Simulation summary

- IrNi2Si4V2 in P3m1, +1% uniaxial strain parallel to [0001]: PBEsol+DMFT electronic heat capacity coefficient γ 37.809 mJ/(mol K²)
- AlGa5Sn in P4/mmm: r2SCAN energy above hull 136 meV/atom, cohesive energy 2.87 eV/atom, states at Fermi level 0.38 per eV per atom, unenhanced Sommerfeld coefficient 6.23 mJ/(mol K²), density 5.92 g/cm³, formation energy with spin-orbit coupling 0.137 eV/atom
- Nb in Fddd: PBEsol+DMFT electronic heat capacity coefficient γ 3.168 mJ/(mol K²); vs measured: Nb (bcc, Im-3m): Sommerfeld coefficient 7.53 mJ/(mol K²)
- AgSbO3 in C2/m: r2SCAN vibrational entropy (50 K) 15.0 J/(mol K), vibrational entropy (100 K) 39.5 J/(mol K), vibrational entropy (200 K) 82.5 J/(mol K), vibrational entropy (298 K) 117.5 J/(mol K), vibrational entropy (600 K) 192.5 J/(mol K), vibrational entropy (1000 K) 253.5 J/(mol K)
- CoPdZr2 in Amm2: r2SCAN energy above hull 65 meV/atom, cohesive energy 5.49 eV/atom, states at Fermi level 0.70 per eV per atom, unenhanced Sommerfeld coefficient 6.56 mJ/(mol K²), density 8.13 g/cm³
- Cr3Ge in Pm-3m: PBEsol+DMFT electronic heat capacity coefficient γ 23.924 mJ/(mol K²)
- Ni13In9 in which platinum replaces 4 of 13 nickel atoms: r2SCAN volume change on forming from the elements -13.2 %, heat of formation -0.287 eV/atom, energy above competing phases 0.064 eV/atom
- Cu2La4Sn5 in C2/m: r2SCAN energy above hull 5 meV/atom, cohesive energy 4.37 eV/atom, states at Fermi level 0.36 per eV per atom, unenhanced Sommerfeld coefficient 9.2 mJ/(mol K²), density 7.14 g/cm³, formation energy with spin-orbit coupling -0.748 eV/atom